1. AcPbO2Br (space group I4mm): hybrid DFT (HSE06) theoretical direct gap Eg^dir 3.99 eV, theoretical band gap including spin-orbit coupling 3.32 eV, theoretical smallest direct gap including spin–orbit coupling (SOC) 3.78 eV
2. Cr12Ge6O27Cl4F2 (space group C2): r²SCAN+U+rVV10 heat of formation -2.11 eV per atom
3. DyCa4O5 (space group I4/m): hybrid DFT (HSE06) heat of formation -2.93 eV per atom
4. Ti3S4 (space group C2/m): DFT (r2SCAN) ωp 2.47 eV, Fermi velocity vF (rms) 2.85 ×10⁵ m/s, ρ0λ product 25.4 ×10⁻¹⁶ Ω m², plasma frequency along the direction where it is lowest 2.04 eV, maximum plasma frequency 2.88 eV, best-axis ρλ 19.6 ×10⁻¹⁶ Ω m²
5. Ir2Rh3Fe3 (space group Pmmm): DFT (r2SCAN) (ρλ)_max (worst transport axis) 15.7 ×10⁻¹⁶ Ω m²
6. glassy zinc germanium silicon oxide (Zn0.5Ge0.26Si0.24O1.5): r²SCAN+rVV10 (remark: a learned potential made the glass) average Born dynamical charge of germanium 3.37 e, average Born dynamical charge of oxygen -1.81 e, average Born dynamical charge of silicon 3.24 e, average Born dynamical charge of zinc 2.14 e
7. AgCdHgAlS4 (space group Ama2): r²SCAN+D3(BJ) hole eff. mass (directional harmonic avg.) 0.434 mₑ
8. Zn2RuZr3 (space group I4/mmm), I4/mmm configuration, 56% heteroatomic pairs: DFT (r2SCAN) V/N 18.0 Å³ per atom